First-principles data

Within r2SCAN meta-GGA, LaCuAl3 in I-4m2 is found to have an imaginary part of the dielectric constant due to interband transitions at 0.5 eV of 31, an imaginary part of the dielectric constant due to interband transitions at 0.75 eV of 25, an imaginary part of the dielectric constant due to interband transitions at 1 eV of 26, an imaginary part of the dielectric constant due to interband transitions at 1.25 eV of 28, an imaginary part of the dielectric constant due to interband transitions at 1.5 eV of 27 and an imaginary part of the dielectric constant due to interband transitions at 2 eV of 24. Within r2SCAN meta-GGA, NbSi in Pnma, #62 is found to have an imaginary part of the dielectric constant due to interband transitions at 3 eV of 14 and an imaginary part of the dielectric constant due to interband transitions at 5 eV of 10. Within r2SCAN meta-GGA, Zn₄Ag₃ in P6₃/m, #176 is found to have an imaginary part of the dielectric constant due to interband transitions at 3 eV of 14 and an imaginary part of the dielectric constant due to interband transitions at 5 eV of 3.2. Within r2SCAN meta-GGA, Sr3Pt3Zn2 in Cmcm is found to have an imaginary part of the dielectric constant due to interband transitions at 3 eV of 9.9 and an imaginary part of the dielectric constant due to interband transitions at 5 eV of 4.7. Within r2SCAN meta-GGA, Ti3AlN in C2/m is found to have an imaginary part of the dielectric constant due to interband transitions at 0.5 eV of 67, an imaginary part of the dielectric constant due to interband transitions at 0.75 eV of 45, an imaginary part of the dielectric constant due to interband transitions at 1 eV of 35, an imaginary part of the dielectric constant due to interband transitions at 1.25 eV of 29, an imaginary part of the dielectric constant due to interband transitions at 1.5 eV of 26 and an imaginary part of the dielectric constant due to interband transitions at 2 eV of 20. Within r2SCAN meta-GGA, AuVHf₂N in P4/mmm, #123 is found to have an imaginary part of the dielectric constant due to interband transitions at 3 eV of 13 and an imaginary part of the dielectric constant due to interband transitions at 5 eV of 7.6. Pt₂PdLa₃ in R-3c, #167 was studied in r2SCAN meta-GGA, where its imaginary part of the dielectric constant due to interband transitions at 3 eV equals 8.0 and its imaginary part of the dielectric constant due to interband transitions at 5 eV equals 9.7. Within r2SCAN+rVV10, AlAg₂TeSe₄ in P1, #1 is found to have an imaginary part of the dielectric constant due to interband transitions at 3 eV of 10 and an imaginary part of the dielectric constant due to interband transitions at 5 eV of 6.2. Within r2SCAN meta-GGA, TaSb₂ in I4/mcm, #140 is found to have an imaginary part of the dielectric constant due to interband transitions at 3 eV of 18 and an imaginary part of the dielectric constant due to interband transitions at 5 eV of 16. Ta5Cu in C2/m was studied in r2SCAN meta-GGA, where its imaginary part of the dielectric constant due to interband transitions at 0.5 eV equals 77, its imaginary part of the dielectric constant due to interband transitions at 0.75 eV equals 66, its imaginary part of the dielectric constant due to interband transitions at 1 eV equals 52, its imaginary part of the dielectric constant due to interband transitions at 1.25 eV equals 42, its imaginary part of the dielectric constant due to interband transitions at 1.5 eV equals 34 and its imaginary part of the dielectric constant due to interband transitions at 2 eV equals 25. Within r2SCAN meta-GGA, Sc3Au4Al7 in C2/m is found to have an imaginary part of the dielectric constant due to interband transitions at 3 eV of 16 and an imaginary part of the dielectric constant due to interband transitions at 5 eV of 8.5. Ba2GaSn3 in Pmm2 was studied in r2SCAN meta-GGA, where its imaginary part of the dielectric constant due to interband transitions at 0.5 eV equals 37, its imaginary part of the dielectric constant due to interband transitions at 0.75 eV equals 26, its imaginary part of the dielectric constant due to interband transitions at 1 eV equals 17, its imaginary part of the dielectric constant due to interband transitions at 1.25 eV equals 13, its imaginary part of the dielectric constant due to interband transitions at 1.5 eV equals 12 and its imaginary part of the dielectric constant due to interband transitions at 2 eV equals 16. Within r2SCAN meta-GGA, filled skutterudite Os₄LaP₁₂ is found to have an imaginary part of the dielectric constant due to interband transitions at 3 eV of 14 and an imaginary part of the dielectric constant due to interband transitions at 5 eV of 21. Within r2SCAN meta-GGA, Hf₄ScS₈ in R-3m, #166 is found to have an imaginary part of the dielectric constant due to interband transitions at 3 eV of 10 and an imaginary part of the dielectric constant due to interband transitions at 5 eV of 5.3. Within r2SCAN meta-GGA, AlIrPa in P-62m, #189 is found to have an imaginary part of the dielectric constant due to interband transitions at 0.5 eV of 53, an imaginary part of the dielectric constant due to interband transitions at 0.75 eV of 42, an imaginary part of the dielectric constant due to interband transitions at 1 eV of 30, an imaginary part of the dielectric constant due to interband transitions at 1.25 eV of 31, an imaginary part of the dielectric constant due to interband transitions at 1.5 eV of 25 and an imaginary part of the dielectric constant due to interband transitions at 2 eV of 23. Within r2SCAN meta-GGA, NbZrO₄ in I4₁md, #109 is found to have an imaginary part of the dielectric constant due to interband transitions at 3 eV of 0.26 and an imaginary part of the dielectric constant due to interband transitions at 5 eV of 4.7. Ga₂NbTi₃C₂ in P3m1, #156 was studied in r2SCAN meta-GGA, where its imaginary part of the dielectric constant due to interband transitions at 3 eV equals 15 and its imaginary part of the dielectric constant due to interband transitions at 5 eV equals 13. Y6SnSb5 in C2/m was studied in r2SCAN+rVV10, where its imaginary part of the dielectric constant due to interband transitions at 3 eV equals 10 and its imaginary part of the dielectric constant due to interband transitions at 5 eV equals 9.8. Within r2SCAN meta-GGA, Au₂PdHf in Pmmn, #59 is found to have an imaginary part of the dielectric constant due to interband transitions at 0.5 eV of 59, an imaginary part of the dielectric constant due to interband transitions at 0.75 eV of 23, an imaginary part of the dielectric constant due to interband transitions at 1 eV of 21, an imaginary part of the dielectric constant due to interband transitions at 1.25 eV of 21, an imaginary part of the dielectric constant due to interband transitions at 1.5 eV of 16 and an imaginary part of the dielectric constant due to interband transitions at 2 eV of 12. Within r2SCAN meta-GGA, Y2SiB3 in Fmmm is found to have an imaginary part of the dielectric constant due to interband transitions at 3 eV of 12 and an imaginary part of the dielectric constant due to interband transitions at 5 eV of 9.5. Fe₂B₃ in P6₃/mmc, #194 was studied in r2SCAN meta-GGA, where its imaginary part of the dielectric constant due to interband transitions at 3 eV equals 17 and its imaginary part of the dielectric constant due to interband transitions at 5 eV equals 8.3. Rh₂Ba₂Sb in C2/c, #15 was studied in r2SCAN+rVV10, where its imaginary part of the dielectric constant due to interband transitions at 0.5 eV equals 42, its imaginary part of the dielectric constant due to interband transitions at 0.75 eV equals 31, its imaginary part of the dielectric constant due to interband transitions at 1 eV equals 25, its imaginary part of the dielectric constant due to interband transitions at 1.25 eV equals 23, its imaginary part of the dielectric constant due to interband transitions at 1.5 eV equals 19 and its imaginary part of the dielectric constant due to interband transitions at 2 eV equals 17. Al₃CoMg₃Si₂ in P-62m, #189 was studied in r2SCAN meta-GGA, where its imaginary part of the dielectric constant due to interband transitions at 0.5 eV equals 15, its imaginary part of the dielectric constant due to interband transitions at 0.75 eV equals 5.8, its imaginary part of the dielectric constant due to interband transitions at 1 eV equals 7.1, its imaginary part of the dielectric constant due to interband transitions at 1.25 eV equals 13, its imaginary part of the dielectric constant due to interband transitions at 1.5 eV equals 23 and its imaginary part of the dielectric constant due to interband transitions at 2 eV equals 29. Within r2SCAN+rVV10, YCaTeSe in R3m, #160 is found to have an imaginary part of the dielectric constant due to interband transitions at 3 eV of 2.7 and an imaginary part of the dielectric constant due to interband transitions at 5 eV of 8.1.